Computed values

PbS2 (#140) | ωB97X | cell volume V (Z = 4): 295.3 Å³
Ru3TiAl2 (P-3m1) | PET-OMAD-S (machine-learned potential) | volume of the unit cell (Z = 1): 80.80 Å³ | volume per atom: 13.47 Å³
SnZrBa2O6 (#225) | AM05 | unit cell volume: 575.5 Å³ | number of atoms in the cell: 40
Al5Ag2 (#12) | DFT-HSE06 | unit cell volume (14 atoms): 236.1 Å³ | volume per atom: 16.87 Å³
W6SiAs (#200) | LAK | unit cell volume (Z = 1): 124.3 Å³
IrScLiAs (#216) | DFT (LDA) | cell volume V: 227.8 Å³ | number of atoms in the cell: 16
Al2RhZr (#123) | optB88-vdW | unit-cell volume: 66.71 Å³ | number of formula units Z: 1
In2GeS (#122) | r2SCAN+rVV10 | cell volume V (16 atoms): 438.8 Å³
InSbSe3 (#36) | r2SCAN+D3(BJ) | unit-cell volume: 533.6 Å³ | number of atoms in the cell: 20
Ga4AsN3 (#215) | DFT-PBEsol | unit cell volume: 110.5 Å³ | number of atoms in the cell: 8
Au2TlRbI4 (#10) | r2SCAN+rVV10 | unit-cell volume: 307.0 Å³ | number of atoms in the cell: 8
Am3O4Br (#63) | DFT-r2SCAN | unit cell volume: 604.2 Å³ | number of atoms in the cell: 32
N3H12NaLiAl7SnF30 (#1) | DFT-HSE06 | volume of the conventional unit cell: 585.2 Å³ | number of formula units Z: 1 | volume per atom: 10.64 Å³
WMo5 (P-3m1) | PET-OMat-S (machine-learned potential) | cell volume: 95.13 Å³ | number of atoms in the cell: 6 | volume per atom: 15.85 Å³
HgCd2Mg3Se6 (#156) | DFT-r2SCAN | unit-cell volume (Z = 1): 332.1 Å³
AlCs2Br5 (#140) | r2SCAN+rVV10 | unit-cell volume (32 atoms): 1393 Å³ | volume per atom: 43.52 Å³
ordered Hg0.5Zn0.5Se (#156) | DFT-PBE | unit cell volume: 108.1 Å³ | number of atoms in the cell: 4
Cd2Au4Ca (#139) | DFT-PBEsol | volume of the conventional unit cell: 276.2 Å³ | number of formula units Z: 2
TiZr3N2 (#38) | PET-MAD-S 1.6 (machine-learned potential) | unit cell volume: 181.9 Å³ | number of formula units Z: 2
ZrFeO4 (#14) | r2SCAN+U | cell volume (Z = 4): 258.2 Å³
Fe3CuNa4O8 (#166) | r2SCAN+U | cell volume (hexagonal axes): 503.0 Å³ | number of formula units Z: 3
PbSnGe2Si20 (#1) | DFT-PBEsol | cell volume (Z = 1): 513.7 Å³
Mg2SiS4 (I-42m) | SevenNet-0+D3(BJ) (machine-learned potential) | volume of the conventional unit cell (Z = 2): 314.2 Å³
Pt4Ge3Si3 (P-6m2) | DFT-PBEsol | conventional cell volume (10 atoms): 169.1 Å³